Simulation summary

* Al<sub>3</sub>NbO<sub>7</sub> (Cmcm): DFT-PBEsol (remark: doubtful) hole mass (harmonic mean over directions) 1.990 m_e
* Pd20Te7 (R-3): DFT-r2SCAN states at Fermi level with spin-orbit coupling 0.47 per eV per atom
* EuCu<sub>2</sub>Sb<sub>2</sub> (P4/nmm): DFT-r2SCAN states at Fermi level with spin-orbit coupling 0.45 per eV per atom
* Hf4AuIn (P4/mmm): DFT-r2SCAN colour CIELAB (L*) 79, colour CIELAB (a*) -2, colour CIELAB (b*) 2, colour CIELAB (C*) 3
* YMgInS<sub>4</sub> (Imma), substitutional Tb impurity at the Y site: r²SCAN with HSE06 band edges (remark: 4f levels left out) transition level above valence band (+1/0) 0.10 eV, transition level below conduction band (+1/0) 1.62 eV
* K<sub>6</sub>PbF<sub>8</sub> (R-3): DFT-r2SCAN volume 18.7 Å³/atom
* Mn<sub>6</sub>ZnGaN<sub>2</sub> (Fm-3m): DFT-r2SCAN calculated band gap 0.00 eV
* RbPd<sub>2</sub>O<sub>3</sub> (R-3m): DFT-r2SCAN mean on site force constant (Rb) 47 N/m, mean on site force constant (Pd) 384 N/m, mean on site force constant (O) 210 N/m